Simulation summary

Within r2SCAN, Fe<sub>15</sub>Ti<sub>2</sub>Y<sub>2</sub> [R-3m] is found to have a total spin moment per formula unit of 33.51 μB.
Within r2SCAN, HfGdH<sub>4</sub> [P4/mmm] is found to have a total spin moment per formula unit of 7.13 μB.
NdFeSi3 [I4mm] was studied in PBEsol+SOC (remark: other calculations of this phase find no net moment), where its total spin moment per formula unit equals 3.01 μB.
Within r²SCAN+rVV10, C<sub>13</sub>H<sub>13</sub>Cl<sub>3</sub>CuN<sub>4</sub>O<sub>2</sub> [P-1] is found to have a total spin moment per formula unit of 0.00 μB.
Within r²SCAN+rVV10, BeZnSe<sub>2</sub> [P4<sub>1</sub>2<sub>1</sub>2] is found to have a total spin moment per formula unit of 0.00 μB.
V<sub>3</sub>ScO<sub>5</sub> [Cm] was studied in r²SCAN+U (remark: the magnetic order is undecided), where its total spin moment per formula unit equals 0.00 μB.
Within PBE0, Ca2ZrO4 [Pbam] is found to have a total spin moment per formula unit of 0.00 μB.
Within HSE06, rhombohedral lanthanum chromium oxide (remark: not the ground state) is found to have a total spin moment per formula unit of 3.0 μB.
PdCo<sub>2</sub>Fe<sub>4</sub>Mn [I4/mmm] was studied in r2SCAN (remark: another spin order may be lower), where its total spin moment per formula unit equals 19.34 μB.
CsSrP [Pnma] was studied in r2SCAN, where its total spin moment per formula unit equals 0.00 μB.
Within r²SCAN+rVV10, Zr<sub>3</sub>Sc [Pm-3m] is found to have a total spin moment per formula unit of 0.00 μB.
Within vdW-DF-cx, B2 IrLu [Pm-3m] is found to have a total spin moment per formula unit of 0.00 μB.
Sc3Co2 [P-3m1] was studied in r2SCAN, where its total spin moment per formula unit equals 0.00 μB.
Within r2SCAN, Al<sub>2</sub>GaPt<sub>2</sub> [P-3m1] is found to have a total spin moment per formula unit of 0.00 μB.
Within GAM, NiMnSe<sub>4</sub> [C2/m] (remark: another spin order may be lower) is found to have a total spin moment per formula unit of 2.86 μB.
YMoSi [P4/nmm] was studied in r2SCAN, where its total spin moment per formula unit equals 0.41 μB.
Within HSE06, Pu2O2Te [P-3m1] (remark: another spin order may be lower) is found to have a total spin moment per formula unit of 10.0 μB.
Within r2SCAN, GdH<sub>2</sub> [Fm-3m] is found to have a total spin moment per formula unit of 0.00 μB.
ZnFeAl2Te6 [P2] was studied in r²SCAN+rVV10, where its total spin moment per formula unit equals 0.13 μB.
MnPt5Ga4 [P4/mmm] was studied in WC (remark: another spin order may be lower), where its total spin moment per formula unit equals 4.12 μB.
Y<sub>2</sub>CaS<sub>3</sub> [P-3m1] was studied in r2SCAN, where its total spin moment per formula unit equals 0.00 μB.
Within r2SCAN, Rh<sub>8</sub>Eu<sub>3</sub>B<sub>6</sub> [Fmmm] is found to have a total spin moment per formula unit of 20.29 μB.
Li<sub>2</sub>C<sub>2</sub>O<sub>4</sub> [P2<sub>1</sub>/c] was studied in HSE06+D3, where its total spin moment per formula unit equals 0.00 μB.
Within r2SCAN, NiPu [Fd-3m] is found to have a total spin moment per formula unit of 0.00 μB.
InPdLu [P-62m] was studied in r2SCAN, where its total spin moment per formula unit equals 0.00 μB.
MnNa<sub>2</sub>N<sub>2</sub> [P-3m1] was studied in r2SCAN, where its total spin moment per formula unit equals 2.43 μB.
V<sub>8</sub>DyO<sub>12</sub> [C2/c] was studied in r²SCAN+U (remark: 4f moments left out; the magnetic order is undecided), where its total spin moment per formula unit equals 5.00 μB.
SnZrBa [P4/nmm] was studied in r²SCAN+rVV10, where its total spin moment per formula unit equals 0.00 μB.
Within PBEsol, SnTaS2 [P63/mmc] is found to have a total spin moment per formula unit of 0.00 μB.
Within r²SCAN+rVV10, LiH2AsO4 [P42cm] is found to have a total spin moment per formula unit of 0.00 μB.
Within r2SCAN, Zn<sub>2</sub>Mn<sub>2</sub>HgSTe<sub>4</sub> [P1] (remark: another spin order may be lower) is found to have a total spin moment per formula unit of 10.00 μB.
Within r2SCAN, OsRe<sub>3</sub>N [Pmma] is found to have a total spin moment per formula unit of 0.00 μB.